DFT results

Q: What does DFT (r2SCAN) give for AlBNAs (R3m) (+1.6% biaxial strain in the (10-10) plane)?
A: The strain normal to the (10-10) plane is -0.549 %.